Computed values

| Crystal | Symmetry | Method | Shear modulus μ [GPa] | Modulus of elasticity in tension [GPa] | Poisson's ratio | Density [g/cm³] | Bulk modulus (K) [GPa] | A^U |
|---|---|---|---|---|---|---|---|---|
| monoclinic Mg2VO3(PO4) | Cm, no. 8 | r²SCAN | 52.8 | 137 | 0.30 | 3.24 | 111 | 0.49 |
| orthorhombic Sc4PdAu3 | Pmmm, no. 47 | r²SCAN | 39.4 | 106 | 0.35 | 9.58 | 118 | 0.39 |